Simulation summary

r2SCAN meta-GGA predicts that trigonal Ag$_3$GaZn$_7$ (P3m1) has an energy above hull of 99 meV/atom, a cohesive energy of 1.92 eV/atom, a states at Fermi level of 0.26 per eV per atom, an unenhanced Sommerfeld coefficient of 6.8 mJ/(mol K²) and a density of 7.99 g/cm³.